DFT results

Calculations on orthorhombic PtNiCu2 [Pmm2] with MACE-MPA-0 (machine-learned potential) yield a volume of the conventional unit cell (4 atoms) of 50.92 Å³.
With HSE06, we obtain for orthorhombic ordered WSi0.5Ge1.5 [Amm2] a cell volume V (12 atoms) of 174.5 Å³ and a volume per atom of 14.54 Å³.
With PBE+D3(BJ), we obtain for orthorhombic LiH2N [Pccn] a unit cell volume (16 atoms) of 113.5 Å³.
Calculations on tetragonal Ta3Al5 [P4/mmm] with PBEsol yield a unit-cell volume of 128.4 Å³, a number of atoms in the cell of 8 and a volume per atom of 16.04 Å³.
Calculations on rhombohedral GdTi6Sn4 [R-3m] with r2SCAN yield a unit cell volume (hexagonal axes) of 671.2 Å³ and a number of formula units Z of 3.
With PET-OMat-S (machine-learned potential), we obtain for 10H-SiC [P3m1] a volume of the conventional unit cell of 209.7 Å³, a number of formula units Z of 10 and a volume per atom of 10.49 Å³.
With r2SCAN+D3(BJ), we obtain for In3GaTe2S2 [Cm] a unit cell volume of 489.9 Å³ and a number of formula units Z of 2.
With r2SCAN+rVV10, we obtain for trigonal LuI2 [P-3m1] a volume of the conventional unit cell (3 atoms) of 101.4 Å³.
With Buckingham (force field), we obtain for TiO2(B) a unit cell volume of 286.5 Å³ and a number of atoms in the cell of 24.
With r2SCAN+U+rVV10, we obtain for Co7Si6O12Cl14 [P3] a unit cell volume (78 atoms) of 1399 Å³.
With SevenNet-0+D3(BJ) (machine-learned potential), we obtain for KNbO3 [Pm-3m] a unit cell volume (Z = 1) of 65.72 Å³.
Calculations on monoclinic CoPt3Ge2Si2 [Pm] with MACE-MPA-0 (machine-learned potential) yield a unit cell volume of 120.6 Å³, a number of formula units Z of 1 and a volume per atom of 15.07 Å³.
Calculations on rhombohedral Zn5SSe2Te2 [R3m] with HSE06 yield a volume of the unit cell (hexagonal axes) of 606.7 Å³, a number of formula units Z of 3 and a volume per atom of 20.22 Å³.
Calculations on Zr2AuC [R-3m] with MACE-MPA-0 (machine-learned potential) yield a unit-cell volume (hexagonal axes) of 206.7 Å³ and a number of atoms in the cell of 12.
Calculations on rock-salt MgSe [Fm-3m] with r2SCAN+D3(BJ) yield a unit-cell volume (8 atoms) of 159.8 Å³.
With r2SCAN+rVV10, we obtain for Cd2Sn2AsP3 [C2] a cell volume (16 atoms) of 413.8 Å³.